First-principles data

Ti₂₁W₂O₄₈ [Pmm2]; r²SCAN+U; formation energy: -3.14 eV per atom
CuCrTiO₄ [Cm]; r²SCAN+U; formation energy: -2.35 eV per atom
Ti₇Rh₄Ir₂B₈ [Pm]; r2SCAN; formation energy: -0.93 eV per atom
Rb₂LiPF₆ [Fm3̄m]; HSE06; formation energy: -2.48 eV per atom
PbHfSe₃ [P1̄]; PBEsol; formation energy: -0.88 eV per atom
C₈H₂₀N₂NiO₆ [P2₁/c]; r²SCAN+rVV10; formation energy: -0.52 eV per atom
Rb₂HfBr₆ [I4/m]; LDA (remark: doubtful: it includes the strain energy of another functional's geometry); formation energy: -1.94 eV per atom
Y₂RuAg [P4/mmm]; r2SCAN; formation energy: -0.40 eV per atom
Ca₂Mn₂As₂N [I4/mmm]; r2SCAN; formation energy: -1.02 eV per atom
WCo₃ [R3̄m]; SevenNet-l3i5 (machine-learned potential); formation energy: -0.13 eV per atom
Zr4AsSe3S2 [C2/m]; LDA (remark: doubtful: it includes the strain energy of another functional's geometry); formation energy: -1.49 eV per atom
GaSe₂ [Pm]; r²SCAN+rVV10; formation energy: -0.47 eV per atom
Mg₃Ni₂PtIn₃ [P6̄2m]; r2SCAN; formation energy: -0.30 eV per atom
CuAsF₆ (copper(I) hexafluoroarsenate) [C2/m]; r2SCAN; formation energy: -2.01 eV per atom
K₂Dy₄Cu₄S₉ [C2/m]; r2SCAN; formation energy: -1.66 eV per atom
Nb₃Se₅Cl₇ [P2₁/m]; vdW-DF3-opt2; formation energy: -1.13 eV per atom